Q: What does r2SCAN+rVV10 give for LaRuSi (P4/nmm)?
A: The enthalpy of formation is -0.8 eV/atom.

Task: estimate the DFT-PBEsol result for WRuSi (F$\bar{4}$3m).
Answer: enthalpy of formation -0.2 eV/atom

Task: estimate the DFT-r2SCAN result for In$_2$PSb (P3m1) (remark: doubtful: it includes the strain energy of another functional's geometry).
Answer: enthalpy of formation -0.2 eV/atom

Q: What does rev-vdW-DF2 give for Bi2Mg2Te5 (P-3m1)?
A: The enthalpy of formation is -0.5 eV/atom.

Q: What does DFT-r2SCAN give for TlScTe$_2$ (R$\bar{3}$m)?
A: The enthalpy of formation is -1.1 eV/atom.

Measurements on Al2O3(H2O) (boehmite, Cmcm) find a formation enthalpy of -1975.4 kJ/mol (298 K).
Q: What does DFT-r2SCAN give for aluminium oxyhydroxide (Pmn2$_1$)?
A: The enthalpy of formation is -2.5 eV/atom.

Q: What does r2SCAN+rVV10 give for HfZrSe$_2$S$_4$ (Pm)?
A: The enthalpy of formation is -1.4 eV/atom.

Q: What does r2SCAN+rVV10 give for Rb2Mg(CO3)2 (R-3m)?
A: The enthalpy of formation is -2.1 eV/atom.

Task: estimate the DFT-PBE result for Fe3Pd2Zn (P-3m1).
Answer: enthalpy of formation -0.1 eV/atom

Experiment gives Li5Sn2 (R-3m) a formation enthalpy of -282 kJ/mol (δ).
Q: What does PW91 give for Li$_5$Sn$_2$ (R$\bar{3}$m)?
A: The enthalpy of formation is -0.4 eV/atom.

Q: What does DFT-r2SCAN give for Y2Rh3Sn5 (Ibam)?
A: The enthalpy of formation is -0.7 eV/atom.

Q: What does r2SCAN+rVV10 give for BiSb$_3$O$_6$ (R$\bar{3}$m)?
A: The enthalpy of formation is -1.4 eV/atom.

Q: What does DFT-r2SCAN give for CrAl$_8$ (P$\bar{3}$1m)?
A: The enthalpy of formation is -0.1 eV/atom.

Q: What does r2SCAN+rVV10 give for YBrCl$_4$ (P2$_1$) (NM calculation)?
A: The enthalpy of formation is -1.8 eV/atom.

Q: What does DFT-r2SCAN give for Ti$_2$W$_4$Al$_2$C$_5$ (P$\bar{6}$m2)?
A: The enthalpy of formation is -0.4 eV/atom.

Task: estimate the r2SCAN+rVV10 result for CaCo$_2$Si$_2$ (I4/mmm).
Answer: enthalpy of formation -0.6 eV/atom

Task: estimate the r2SCAN+rVV10 result for KLi$_3$TiSe$_4$ (R3m).
Answer: enthalpy of formation -1.4 eV/atom

Task: estimate the DFT-r2SCAN result for Li$_2$CaHfO$_4$ (P2/c).
Answer: enthalpy of formation -3.0 eV/atom

Q: What does r2SCAN+rVV10 give for cadmium polonide (F$\bar{4}$3m)?
A: The enthalpy of formation is -0.3 eV/atom.

Q: What does DFT-r2SCAN give for HfWCN (P3m1)?
A: The enthalpy of formation is -0.7 eV/atom.

Q: What does DFT (LDA) give for IrCu (P4/mmm)?
A: The enthalpy of formation is 0.3 eV/atom.

Task: estimate the DFT-r2SCAN result for Ca$_2$GdSiBr$_3$ (P4/mmm).
Answer: enthalpy of formation -1.6 eV/atom

Task: estimate the DFT-PBEsol result for PdCuSn$_2$ (P$\bar{3}$m1).
Answer: enthalpy of formation -0.3 eV/atom

Task: estimate the WC result for ZrRuNiSi$_2$ (I$\bar{4}$m2) (remark: doubtful: it includes the strain energy of another functional's geometry).
Answer: enthalpy of formation -0.8 eV/atom

Q: What does DFT-PBE give for LaBiOS$_2$ (C2/m) (NM calculation)?
A: The enthalpy of formation is -1.8 eV/atom.

Q: What does DFT-r2SCAN give for K2VAsO5 (Pm)?
A: The enthalpy of formation is -2.1 eV/atom.

Task: estimate the DFT-PBE result for Ag$_3$VS$_4$ (P$\bar{4}$3m).
Answer: enthalpy of formation -0.4 eV/atom

Q: What does DFT-PBEsol give for zirconium monosulfide (P4/nmm)?
A: The enthalpy of formation is -1.6 eV/atom.

Task: estimate the r2SCAN+rVV10 result for BaCoRuAs$_2$ (I$\bar{4}$m2).
Answer: enthalpy of formation -0.7 eV/atom

Q: What does DFT-r2SCAN give for Ag$_3$In(PO$_4$)$_2$ (C2/m)?
A: The enthalpy of formation is -1.7 eV/atom.

Q: What does PET-OMat-S (machine-learned potential) give for TiMoSi (I41md)?
A: The enthalpy of formation is 0.2 eV/atom.

Q: What does DFT-r2SCAN give for Rb$_2$SrP$_2$O$_7$ (C2/c)?
A: The enthalpy of formation is -2.7 eV/atom.